Simulation summary

Compound & Space group & Method & Result & expt. \\
\hline
KYMo2O8 & P-3m1 & r²SCAN & energy above hull 34 meV/atom; cohesive energy 5.85 eV/atom; density 3.31 g/cm³ & KYMo2O8 (orthorhombic, Pbcn): density 4.1 g/cm³ (directly measured) \\
Nb6RhSn & Pm-3 & r²SCAN & calculated band gap with spin-orbit coupling 0.00 eV & - \\